First-principles data

* triclinic C20H13ClO3 in P-1, No. 2: r2SCAN+rVV10 ⟨q_Bader⟩(C) 0.14 e, ⟨q_Bader⟩(H) 0.08 e, ⟨q_Bader⟩(O) -1.19 e, ⟨q_Bader⟩(Cl) -0.22 e
* monoclinic TiGeO4 in P2_1/c, No. 14, hole-type charge carriers: r2SCAN+SOC absolute Seebeck coefficient S(T = 600 K) at doping level N = 1e+18 cm⁻³ 650 μV/K, absolute Seebeck coefficient S(T = 600 K) at doping level N = 1e+19 cm⁻³ 452 μV/K, absolute Seebeck coefficient S(T = 600 K) at doping level N = 1e+20 cm⁻³ 258 μV/K, absolute Seebeck coefficient S(T = 600 K) at doping level N = 1e+21 cm⁻³ 96 μV/K